formula & space group & case & method & remark & result & experiment \\
\hline
CsTbTe2 & P63/mmc, #194 & - & r²SCAN+rVV10 & - & electron mass (in the ab plane) 0.43 m_e; electron mass (along c) 0.58 m_e & - \\
Y7In3C2 & Cmmm, #65 & - & r2SCAN & - & states at the Fermi level per eV per atom of its element (Y 4d) 0.71; states at the Fermi level per eV per atom of its element (In 5s) 0.028; states at the Fermi level per eV per atom of its element (In 5p) 0.50; states at the Fermi level per eV per atom of its element (C 2p) 0.10 & - \\
cubic zirconium oxide & Fm-3m, #225 & - & r²SCAN+SOC & - & calculated band gap 3.87 eV & band gap 5.8 eV (cubic fluorite, indirect) \\
K2NdP2S7(10-2) slab & P21/c, #14 & K termination above S & r²SCAN+rVV10 & 4f levels left out & tensile surface stress averaged over directions 0.3 N/m & - \\